Crystal  Space group  Case  Functional  Remark  Result
TaPt₃Zn₂  P4/mmm  keeping the VPt₃Zn₂ lattice  DFT-HSE06  -  calculated E_gap 0.00 eV
Zn₂VN₃  Cmc2₁  Ni dopant on a Zn site  r2SCAN with HSE06 band edges  further charges may be stable  FWHM at 300 K of the luminescence from electron capture by a centre of charge +1 0.37 eV
TiNb  Pmma  -  DFT-r2SCAN  -  mean Bader atomic volume of titanium 13.8 Å3; mean Bader atomic volume of niobium 21.6 Å3
BaMo₂F₈  Immm  -  DFT-HSE06  -  max abs(m) in Mo atomic spheres 1.68 μB
MgO  Fm-3m  interstitial Au, in the growth that favours it most  r2SCAN with HSE06 band edges  further charges may be stable  defect formation energy of the +3 charge state for E_F at the valence band edge 5.44 eV; defect formation energy of the +2 charge state for E_F at the valence band edge 6.27 eV; defect formation energy of the +1 charge state for E_F at the valence band edge 7.40 eV; defect formation energy of the 0 charge state for E_F at the valence band edge 12.58 eV; defect formation energy of the -1 charge state for E_F at the valence band edge 17.96 eV
NiCr2GeO6  R3  -  r2SCAN+U  -  mean atomic volume 9.7 A^3/atom
C4H10O6Zn  C2/c  -  DFT-HSE06  -  calculated E_gap 7.00 eV
MgInAlTe₄  I4̄  Li dopant on a Mg site, in the growth limit that most favours this defect  r2SCAN+rVV10 with HSE06 band edges  further charges may be stable  defect formation energy of the 0 charge state for E_F at the valence band edge 0.88 eV; defect formation energy of the -1 charge state for E_F at the valence band edge 1.23 eV
NaInSe₂  P3̄m1  (0001) biaxial strain, ε_∥ = -3%, ε_⊥ = 0  DFT-r2SCAN  -  calculated minimum direct band gap 1.967 eV
Ru₄Os₅Ga₃Al₃Si₉  P1̄  -  DFT-PBEsol  -  formation energy -0.55 eV per atom
BaPdSnSi2  I4mm  -  DFT-PBEsol  -  C33 127.0 GPa; C44 46.51 GPa; ν_VRH 0.282; polycrystalline longitudinal elastic wave velocity v_l 4.607 km s⁻¹; isotropic aggregate V_S 2.538 km s⁻¹; Θ_D (elastic) 301.6 K
Zr3B4  Immm  -  r2SCAN+rVV10  -  formation energy -0.90 eV per atom